* TbRhSn (P-62m): r2SCAN (remark: 4f levels left out) convex hull distance ΔE_hull 0.0 meV atom⁻¹, electronic density of states at the Fermi level N(E_F) 0.67 per eV per atom, bare linear specific-heat coefficient γ_b 4.74 mJ/(mol K²), density 10.04 g/cm3, formation energy E_f calculated with spin–orbit coupling (SOC) -0.968 eV/atom
* VMnNi6 (P4/mmm): r2SCAN convex hull distance ΔE_hull 10 meV atom⁻¹, cohesive energy E_c 4.68 eV/atom, electronic density of states at the Fermi level N(E_F) 0.61 per eV per atom, bare linear specific-heat coefficient γ_b 11.44 mJ/(mol K²), density 8.63 g/cm3
* Cs2PuV3F12 (C2/m): r2SCAN+U convex hull distance ΔE_hull 34 meV atom⁻¹, electronic density of states at the Fermi level N(E_F) 0.41 per eV per atom, bare linear specific-heat coefficient γ_b 17.3 mJ/(mol K²), density 4.92 g/cm3, DOS(E_F) (with SOC) 0.40 per eV per atom
* CdYb2Ge2 (P4/mbm): r2SCAN convex hull distance ΔE_hull 20 meV atom⁻¹, cohesive energy E_c 3.25 eV/atom, electronic density of states at the Fermi level N(E_F) 0.83 per eV per atom, bare linear specific-heat coefficient γ_b 9.75 mJ/(mol K²), density 8.92 g/cm3, formation energy E_f calculated with spin–orbit coupling (SOC) -0.691 eV/atom
* Mg2Ca5Sr (Immm): r2SCAN convex hull distance ΔE_hull 81 meV atom⁻¹, cohesive energy E_c 1.92 eV/atom, electronic density of states at the Fermi level N(E_F) 1.07 per eV per atom, bare linear specific-heat coefficient γ_b 20.24 mJ/(mol K²), density 1.75 g/cm3
* Zn2AuCu (Pmmn): r2SCAN convex hull distance ΔE_hull 6 meV atom⁻¹, cohesive energy E_c 2.73 eV/atom, electronic density of states at the Fermi level N(E_F) 0.26 per eV per atom, bare linear specific-heat coefficient γ_b 2.44 mJ/(mol K²), density 11.52 g/cm3, formation energy E_f calculated with spin–orbit coupling (SOC) -0.177 eV/atom
* FeMnHf2 (Fm-3m): r2SCAN convex hull distance ΔE_hull 115 meV atom⁻¹, cohesive energy E_c 5.21 eV/atom, electronic density of states at the Fermi level N(E_F) 1.03 per eV per atom, bare linear specific-heat coefficient γ_b 9.72 mJ/(mol K²), density 11.35 g/cm3, formation energy E_f calculated with spin–orbit coupling (SOC) -0.066 eV/atom
* Ca2RuIrSi2 (P-4m2): r2SCAN convex hull distance ΔE_hull 0.0 meV atom⁻¹, cohesive energy E_c 5.31 eV/atom, electronic density of states at the Fermi level N(E_F) 0.45 per eV per atom, bare linear specific-heat coefficient γ_b 6.30 mJ/(mol K²), density 6.00 g/cm3, formation energy E_f calculated with spin–orbit coupling (SOC) -0.811 eV/atom
* Co2MnS4 (Imma): r2SCAN convex hull distance ΔE_hull 35 meV atom⁻¹, cohesive energy E_c 4.15 eV/atom, electronic density of states at the Fermi level N(E_F) 0.27 per eV per atom, bare linear specific-heat coefficient γ_b 4.55 mJ/(mol K²), density 4.47 g/cm3
* NiAs-type BiRh: r2SCAN convex hull distance ΔE_hull 0.0 meV atom⁻¹, cohesive energy E_c 4.05 eV/atom, electronic density of states at the Fermi level N(E_F) 0.59 per eV per atom, bare linear specific-heat coefficient γ_b 2.78 mJ/(mol K²), density 12.32 g/cm3, formation energy E_f calculated with spin–orbit coupling (SOC) -0.117 eV/atom [measured: density 12.65 g/cm³ (pycnometric)]
* Cs4La3PaSe8 (R-3m): r2SCAN+rVV10 convex hull distance ΔE_hull 12 meV atom⁻¹, cohesive energy E_c 4.72 eV/atom, electronic density of states at the Fermi level N(E_F) 0.40 per eV per atom, bare linear specific-heat coefficient γ_b 14.9 mJ/(mol K²), density 5.36 g/cm3, formation energy E_f calculated with spin–orbit coupling (SOC) -1.948 eV/atom
* CuRhSrGe2 (I-4m2): r2SCAN convex hull distance ΔE_hull 84 meV atom⁻¹, cohesive energy E_c 4.32 eV/atom, electronic density of states at the Fermi level N(E_F) 0.58 per eV per atom, bare linear specific-heat coefficient γ_b 6.85 mJ/(mol K²), density 7.01 g/cm3
* Ga8Pt3Pd2 (Cmmm): r2SCAN convex hull distance ΔE_hull 101 meV atom⁻¹, cohesive energy E_c 4.23 eV/atom, electronic density of states at the Fermi level N(E_F) 0.36 per eV per atom, bare linear specific-heat coefficient γ_b 11.0 mJ/(mol K²), density 10.47 g/cm3, formation energy E_f calculated with spin–orbit coupling (SOC) -0.523 eV/atom
* Cu4Hf3Si4 (Immm): r2SCAN convex hull distance ΔE_hull 14 meV atom⁻¹, cohesive energy E_c 5.37 eV/atom, electronic density of states at the Fermi level N(E_F) 0.26 per eV per atom, bare linear specific-heat coefficient γ_b 6.8 mJ/(mol K²), density 9.19 g/cm3, formation energy E_f calculated with spin–orbit coupling (SOC) -0.522 eV/atom
* Al2Co3W (P4/mmm): r2SCAN convex hull distance ΔE_hull 48 meV atom⁻¹, cohesive energy E_c 5.20 eV/atom, electronic density of states at the Fermi level N(E_F) 0.36 per eV per atom, bare linear specific-heat coefficient γ_b 5.04 mJ/(mol K²), density 9.53 g/cm3, formation energy E_f calculated with spin–orbit coupling (SOC) -0.305 eV/atom
* BaMgIn3 (I-4m2): r2SCAN convex hull distance ΔE_hull 0.0 meV atom⁻¹, cohesive energy E_c 2.69 eV/atom, electronic density of states at the Fermi level N(E_F) 0.32 per eV per atom, bare linear specific-heat coefficient γ_b 3.75 mJ/(mol K²), density 5.70 g/cm3